* CeHfO4 [I4_1/a]: r2SCAN unit cell volume (Z = 4) 298.8 Å³
* BaCu2AlS4 [I222]: r2SCAN unit cell volume 355.4 Å³, number of formula units Z 2
* wurtzite-derived beryllium silicon nitride: r2SCAN unit cell volume 133.4 Å³, number of formula units Z 4
* InCuSc2O4 [P-6m2]: LDA unit cell volume (Z = 1) 104.2 Å³